Computed values

In2BiPO8 (Immm, orthorhombic) / Hartree-Fock / unit cell volume 269.1 Å³ / number of atoms in the cell 24
Sr2RhAl intermetallic (R3m, rhombohedral) / PET-OMat-S (machine-learned potential) / unit cell volume (hexagonal axes) 402.5 Å³ / number of atoms in the cell 12
Fe3Pt4Ga intermetallic (Pmmm, orthorhombic) / DFT-PBEsol / unit cell volume 109.5 Å³ / number of formula units Z 1
Ru2PtPdNi4 intermetallic (Pmm2, orthorhombic) / DFT-PBEsol / unit cell volume (Z = 1) 98.45 Å³ / volume per atom 12.31 Å³
strontium hafnium niobium oxide Sr2HfNbO6 (P4/mmm, tetragonal) / DFT (LDA) / unit cell volume 131.0 Å³ / number of formula units Z 1 / volume per atom 13.10 Å³
iridium silicide IrSi (P21/c, monoclinic) / HSE12s / unit cell volume (Z = 4) 107.9 Å³
ZnB4O7 (Cmcm, orthorhombic) / DFT (r2SCAN) / unit cell volume 361.9 Å³ / number of formula units Z 4
Co2Ni3Si10 (Immm) / DFT-PBEsol / unit cell volume 380.7 Å³ / number of atoms in the cell 30